Computed values

HfZrO4 (space group Pc), Sr on Hf's site next to W on Hf's site, an ordered alloy / r2SCAN meta-GGA (remark: some electrons of Sr_Hf–W_Hf(-5) may be the host's own; Sr_Hf–W_Hf(-5) may not be converged; some electrons of W_Hf(-3) may be the host's own) / binding energy Eb ((Sr_Hf-W_Hf)⁵⁻ from Sr_Hf²⁻ + W_Hf³⁻, positive if bound) -0.41 eV
LaMg2Ga6 (space group P6/mmm) / r2SCAN meta-GGA / g(EF) 0.36 per eV per atom
SnBeK2S4 (space group I-4) / r²SCAN+rVV10 / nearest-neighbour Be–S distance 2.13 angstrom / nearest-neighbour Sn–S distance 2.41 angstrom / nearest-neighbour K–S distance 3.11 angstrom
Pd(O2)F2 (space group P-1) / r²SCAN+rVV10 and r²SCAN / position of the strongest infrared absorption band 344 cm⁻¹ / intensity of the strongest IR band 824 km/mol / sum of infrared (IR) band intensities 1841 km/mol / highest longitudinal-optic (LO) polar mode frequency 1171 cm⁻¹